r2SCAN run on CsCl-type CuBe finished: C11 = 204 GPa, C12 = 132 GPa, C44 = 136 GPa